Simulation summary

[HSE06] HgCd5S4Te2 (R3): lowest q = 0 optical phonon frequency ν_opt (minus sign if imaginary) = 33.40 cm^-1